Calculated properties

compound, symmetry, case, method, result
WO₂(111) with a Ru(0001) overlayer, -, -, r2SCAN+rVV10, work of separation 2.88 J/m²; work of adhesion (at most twice the metal's surface energy) 2.88 J/m²; contact angle 96 degrees; spacing 1.99 Å
lanthanum iridium copper silicide (La₂Ir₂CuSi₃), Amm2, -, r²SCAN, states at the Fermi level 0.47 per eV per atom
Cd2SbP2I, C2/c, -, r2SCAN+rVV10, computed least direct gap with spin-orbit coupling 1.89 eV
Li4PbO4, Cmcm, -, GW (G0W0@HSE06), computed band gap 4.28 eV
silver telluride (Ag₅Te₆), C2/m, -, r2SCAN+rVV10, unscreened plasma energy of free electrons 4.53 eV; least unscreened plasma energy over polarisations 4.03 eV; lowest plasmon 2.98 eV; width of clear window above plasmon 0.00 eV; plasmonic quality −ε1/ε2 at 633 nm 2.9; sunlight absorbed by an opaque piece 23 %
intermetallic Zr₅NbRh₄, P4/mmm, -, r²SCAN, unscreened plasma energy of free electrons 4.49 eV; least unscreened plasma energy over polarisations 2.64 eV; lowest plasmon 11.60 eV; plasmonic quality −ε1/ε2 at 633 nm 0.38; sunlight absorbed by an opaque piece 37 %; daylight through a 10 nm film 29 %
SrZn2, Imma, "neutral Sr vacancy, Sr-rich", r²SCAN, unrelaxed formation energy 2.28 eV
intermetallic MnPdZn₂, I4/mmm, -, r²SCAN, field gradient Vzz (Mn) 4.72 ×10²¹ V/m²; field gradient's asymmetry (Mn) 0.02; quadrupole coupling size (Mn) 37.7 MHz; highest NQR line (Mn) 11.3 MHz; field gradient Vzz (Pd) -2.94 ×10²¹ V/m²; field gradient's asymmetry (Pd) 0.39